First-principles data

When hexagonal As1 Pd1 Y1 [No. 186] is calculated with r2SCAN meta-GGA, the absorption cross section per particle volume (C_abs/V) for a small sphere immersed in water, 400 to 700 nm is 13 μm²/μm³ and the absorption cross section per particle volume (C_abs/V) for a small sphere immersed in water, 700 to 1350 nm is 1.1 μm²/μm³.
We ran r2SCAN meta-GGA on La4Ni3Zn [Pmm2] and found that its absorption cross section per particle volume (C_abs/V) for a small sphere immersed in water, 400 to 700 nm is 16 μm²/μm³ and its absorption cross section per particle volume (C_abs/V) for a small sphere immersed in water, 700 to 1350 nm is 5.2 μm²/μm³.
We ran r²SCAN+rVV10 on rhombohedral In3 Sc3 Se8 Zr1 [No. 166] and found that its absorption cross section per particle volume (C_abs/V) for a small sphere immersed in water, 400 to 700 nm is 7.2 μm²/μm³ and its absorption cross section per particle volume (C_abs/V) for a small sphere immersed in water, 700 to 1350 nm is 0.89 μm²/μm³.
When monoclinic Ag8 Al1 Zn2 [No. 12] is calculated with r2SCAN meta-GGA, the absorption cross section per particle volume (C_abs/V) for a small sphere immersed in water, 400 to 700 nm is 25 μm²/μm³ and the absorption cross section per particle volume (C_abs/V) for a small sphere immersed in water, 700 to 1350 nm is 0.88 μm²/μm³.